Crystal & Method & Work of adhesion W$_{adh}$ for rigid separation [J m⁻²] & Sheet-to-surface distance [Å] & Work function Φ of the contact [eV] & Vacuum level change (sheet-covered minus bare surface) [eV] \\
\hline
monolayer Sb2Te3 on NbSe2 & r2SCAN+rVV10 & 0.314 & 3.328 & 5.789 & -0.801 \\
arsenic(01$\bar{1}$2)/antimony telluride monolayer contact & r2SCAN+rVV10 & 0.350 & 3.279 & 4.409 & 0.006 \\